First-principles data

With DFT-r2SCAN, we obtain for CoNiZn₂ [No. 123] a width of hyperbolic range of 0.00 eV and a mean interband ε2 from 800 to 2500 nm of 24. Calculations on Ta₃SnC₂ [No. 194] with DFT-r2SCAN yield a width of hyperbolic range of 0.00 eV and a mean interband ε2 from 800 to 2500 nm of 51. With DFT-r2SCAN, we obtain for Y8PtGa2 [C2/m] a width of hyperbolic range of 0.00 eV and a mean interband ε2 from 800 to 2500 nm of 36. Calculations on Ca2CuZn5 [Cmcm] with DFT-r2SCAN yield a width of hyperbolic range of 0.00 eV and a mean interband ε2 from 800 to 2500 nm of 56. Calculations on Sr₂CuZn₆Al [No. 166] with DFT-r2SCAN yield a width of hyperbolic range of 0.00 eV and a mean interband ε2 from 800 to 2500 nm of 47. Calculations on ordered Mg₀.₅Zn₀.₅Hf₂ [No. 123] with DFT-r2SCAN yield a width of hyperbolic range of 0.00 eV and a mean interband ε2 from 800 to 2500 nm of 31. With DFT-r2SCAN, we obtain for Pd2AuTe3 [P-3m1] a width of hyperbolic range of 0.00 eV and a mean interband ε2 from 800 to 2500 nm of 46. With DFT-r2SCAN, we obtain for CaPd₄Ge₂ [No. 136] a width of hyperbolic range of 0.00 eV and a mean interband ε2 from 800 to 2500 nm of 38. Calculations on Y₃Pd₈In [No. 160] with DFT-r2SCAN yield a width of hyperbolic range of 0.00 eV and a mean interband ε2 from 800 to 2500 nm of 38. With DFT-r2SCAN, we obtain for BaNiIr2 [R-3m] a width of hyperbolic range of 0.00 eV and a mean interband ε2 from 800 to 2500 nm of 35. Calculations on Ta₃CP [No. 63] with DFT-r2SCAN yield a width of hyperbolic range of 0.00 eV and a mean interband ε2 from 800 to 2500 nm of 46. Calculations on Nb₃Mo₂Ru [No. 123] with DFT-r2SCAN yield a width of hyperbolic range of 0.00 eV and a mean interband ε2 from 800 to 2500 nm of 48. With DFT-r2SCAN, we obtain for Mg₂Pd₄Al₃ [No. 12] a width of hyperbolic range of 0.00 eV and a mean interband ε2 from 800 to 2500 nm of 30. With DFT-r2SCAN, we obtain for Ca2IrPd3Ga4 [P-4m2] a width of hyperbolic range of 0.00 eV and a mean interband ε2 from 800 to 2500 nm of 50. With DFT-r2SCAN, we obtain for La₂Pd₉Al [No. 65] a width of hyperbolic range of 0.00 eV and a mean interband ε2 from 800 to 2500 nm of 36. Calculations on BaPtGaAl₂ [No. 107] with DFT-r2SCAN yield a width of hyperbolic range of 0.00 eV and a mean interband ε2 from 800 to 2500 nm of 34. With DFT-r2SCAN, we obtain for PtCuZn3Sn2 [P63/mmc] a width of hyperbolic range of 0.00 eV and a mean interband ε2 from 800 to 2500 nm of 35. With DFT-r2SCAN, we obtain for ordered AgGa₀.₅Al₀.₅ [No. 15] a width of hyperbolic range of 0.00 eV and a mean interband ε2 from 800 to 2500 nm of 49. With r2SCAN+rVV10, we obtain for SrCa₃Pd [No. 31] a width of hyperbolic range of 0.00 eV and a mean interband ε2 from 800 to 2500 nm of 36. With DFT-r2SCAN, we obtain for Y₃RuPd₂ [No. 123] a width of hyperbolic range of 0.00 eV and a mean interband ε2 from 800 to 2500 nm of 33. With DFT-r2SCAN, we obtain for La₂Ta₂O₅Se₂ [No. 139] a width of hyperbolic range of 0.43 eV and a mean interband ε2 from 800 to 2500 nm of 7.6. Calculations on SrPtIn₄ [No. 51] with DFT-r2SCAN yield a width of hyperbolic range of 0.00 eV and a mean interband ε2 from 800 to 2500 nm of 38. Calculations on Sc₂PdAu [No. 123] with DFT-r2SCAN yield a width of hyperbolic range of 0.00 eV and a mean interband ε2 from 800 to 2500 nm of 10. With DFT-r2SCAN, we obtain for WPd₂Ag [No. 123] a width of hyperbolic range of 0.00 eV and a mean interband ε2 from 800 to 2500 nm of 40. With DFT-r2SCAN, we obtain for LaRhPdGa2 [I-4m2] a width of hyperbolic range of 0.00 eV and a mean interband ε2 from 800 to 2500 nm of 33. With DFT-r2SCAN, we obtain for Y₃Mg₃Pd₂Al [No. 189] a width of hyperbolic range of 0.00 eV and a mean interband ε2 from 800 to 2500 nm of 38. With DFT-r2SCAN, we obtain for Mg₂IrGa [No. 194] a width of hyperbolic range of 0.00 eV and a mean interband ε2 from 800 to 2500 nm of 23. With DFT-r2SCAN, we obtain for YPd₂Au₃ [No. 44] a width of hyperbolic range of 0.00 eV and a mean interband ε2 from 800 to 2500 nm of 36. Calculations on Sc₄AgAu₅ [No. 123] with DFT-r2SCAN yield a width of hyperbolic range of 0.00 eV and a mean interband ε2 from 800 to 2500 nm of 26. With DFT-r2SCAN, we obtain for Ca3Ni3Ga8 [Immm] a width of hyperbolic range of 0.00 eV and a mean interband ε2 from 800 to 2500 nm of 37. Calculations on Hf4NiIr3 [I4/mmm] with DFT-r2SCAN yield a width of hyperbolic range of 0.00 eV and a mean interband ε2 from 800 to 2500 nm of 38. With DFT-r2SCAN, we obtain for Cu₂GaSe₃ [No. 44] a width of hyperbolic range of 0.00 eV and a mean interband ε2 from 800 to 2500 nm of 7.7.